First-principles data

With r2SCAN+rVV10 with HSE06 band edges, we obtain for a Fm$\bar{3}$m CaS (100)/C2/m PaOBr$_{3}$ (10$\bar{1}$) stack a valence band offset of the film with respect to the substrate of 1.87 eV and a conduction band offset of the film with respect to the substrate of 2.46 eV.
With r2SCAN+rVV10 with HSE06 band edges, we obtain for a P$\bar{1}$ Bi$_{4}$O$_{7}$ (010)/R$\bar{3}$m RbDyS$_{2}$ (0001) stack (remark: 4f levels left out) a valence band offset of the film with respect to the substrate of -0.35 eV and a conduction band offset of the film with respect to the substrate of -1.40 eV.
Calculations on P21 HfZrO4(001) [ferroelectric hafnia (100)] on Pbca HfO2(010) with r2SCAN+rVV10 with HSE06 band edges yield a valence band offset of the film with respect to the substrate of 0.285 eV and a conduction band offset of the film with respect to the substrate of -0.00469 eV.
With r2SCAN+rVV10 with HSE06 band edges, we obtain for P63mc GaN(10-10) on Pmn21 Cu2CdSiSe4(110) a valence band offset of the film with respect to the substrate of -1.52 eV and a conduction band offset of the film with respect to the substrate of 0.109 eV.